Formula  Space group  System  Method  Remark  Result
Ta2Co  I4/mcm, no. 140  -  DFT (r2SCAN)  -  Ta-projected mean phonon frequency 125 cm⁻¹; Co-projected mean phonon frequency 222 cm⁻¹
K2CrNp2S6  C2/m  -  r2SCAN+rVV10  -  volume magnetization μ_0M 0.40 T
aluminum(III) oxide  -  migration of the iron interstitial, corundum, charge state +3, unpaired electrons: 1  RPA+ on HSE06's orbitals  1 of the search's elastic bands or relaxations gave no result, which could hide a lower path; If the spin changes on the way, to 3 unpaired electrons, the barrier in r2SCAN in the smaller cell could be as low as 3.35 eV; If the spin changes on the way, to 5 unpaired electrons, the barrier in r2SCAN could be as low as 2.87 eV; In HSE06 the form with 5 unpaired electrons is 0.38 eV lower, and its own barrier is 2.80 eV; this method missed its lab check  migration barrier along [0 0 1] 3.82 eV
Ru2AlSn  P4/mmm, no. 123  -  DFT (r2SCAN)  -  V_zz at the Ru nucleus -0.66 ×10²¹ V/m²; asymmetry parameter of the electric field gradient at Ru 0.00; magnitude of C_Q(Ru) 7.36 MHz; position of the highest-frequency peak in the ruthenium NQR spectrum 2.21 MHz; V_zz at the Al nucleus 0.34 ×10²¹ V/m²; asymmetry parameter of the electric field gradient at Al 0.00
lanthanum monophosphide  P63/mmc, no. 194  -  hybrid DFT (HSE06)  -  calculated energy band gap 0.3 eV
Y2SnC  P63/mmc, no. 194  (10-10) surface, 15.5 Å slab  WC  doubtful: it includes the strain energy of another functional's geometry  surface formation energy 1.5 J m⁻²
SrMgAg5  I-4m2, no. 119  -  DFT (r2SCAN)  -  net spin moment 0.0 μB per atom
AgCd2AlTe4  I-42m  electrons  HSE06+SOC  -  Seebeck coefficient at 300 K and a carrier concentration of 1e+18 cm⁻³ -229 μV/K; Seebeck coefficient at 300 K and a carrier concentration of 1e+19 cm⁻³ -80 μV/K; Seebeck coefficient at 300 K and a carrier concentration of 1e+20 cm⁻³ -22 μV/K
Y3B  Pmma, no. 51  -  DFT (r2SCAN)  the magnetic order is undecided  largest local moment 0.41 Bohr magnetons; volume magnetization μ_0M 0.16 T; absolute spin polarisation at the Fermi level 1 %; magnetic energy difference ΔE = E_other − E_FM (lowest-energy other order) 2 meV per magnetic atom
IrCu2Zn2  C2/c, no. 15  -  DFT (r2SCAN)  -  orbital-resolved DOS at E_F for Ir 5d (eV⁻¹ per Ir atom) 0.59; orbital-resolved DOS at E_F for Cu 3d (eV⁻¹ per Cu atom) 0.14; orbital-resolved DOS at E_F for Zn 3d (eV⁻¹ per Zn atom) 0.011
MgNiInTaO6  R3, no. 146  -  DFT (r2SCAN)  the magnetic order is undecided  net spin moment 0.2 μB per atom
YZn2Ge2  P-3m1, no. 164  -  DFT (PBEsol)  -  lowest optical-branch frequency at the BZ center (negative for an imaginary mode) 62.66 cm⁻¹
MoMnAs2  Pmn21  -  DFT (r2SCAN)  -  cell volume per atom 16 Å3/atom
La2Zn4Ge2CN  C2/m, no. 12  -  DFT (r2SCAN)  -  ρ_calc 6.852 g/cc; nearest-neighbor distance averaged over all atoms 2.233 Å; a 12.25 Å; b lattice parameter 3.895 Å; length of lattice vector c 7.217 Å; interaxial angle β in the conventional cell 90.23 degrees
TiMnSb  P4/nmm  -  DFT (r2SCAN)  -  a 4.122 Å; length of lattice vector c 6.059 Å; ρ_calc 7.244 g/cc; nearest-neighbor distance averaged over all atoms 2.567 Å; shortest Sb nearest-neighbour distance 2.630 Å; distance from Sb to its farthest first-shell neighbor 3.110 Å
Pt4Si  Cmmm, no. 65  -  DFT-LDA  -  shear modulus G 78 GPa; Young's modulus of elasticity 213 GPa